r2SCAN predicts that Nb2CoSi2 in Immm (remark: metallic, and in good metals electrons carry most of the heat) has an electronic thermal conductivity from the Wiedemann–Franz law at 300 K of 25 W/m·K, a K/μ of 1.57, a longitudinal sound velocity of 7.48 km s⁻¹, a shear-wave speed cs of 4.39 km s⁻¹, a vm of 4.87 km s⁻¹, a ΘD of 601 K and a minimum lattice contribution to the thermal conductivity of 1.6 W/m·K.
r2SCAN+U predicts that MgAm2VO6 (magnesium americium vanadium oxide) in C2/m, #12 has an average partial charge on magnesium by Bader partitioning of 1.75 e, an average partial charge on americium by Bader partitioning of 2.08 e, an average partial charge on vanadium by Bader partitioning of 2.20 e and an average partial charge on oxygen by Bader partitioning of -1.35 e.
r2SCAN+rVV10 gives CsErCdTe3 (cesium erbium cadmium telluride) in Cmcm, #63 a root-mean-square displacement of Cs along one axis at 0 K of 0.051 Å, a root-mean-square displacement of Er along one axis at 0 K of 0.039 Å, a root-mean-square displacement of Cd along one axis at 0 K of 0.046 Å and a root-mean-square displacement of Te along one axis at 0 K of 0.041 Å.
LC-ωPBE predicts that SrCdSb2 (strontium cadmium antimonide) in P4/nmm, #129 has a cell volume per atom of 28.9 Å3/atom.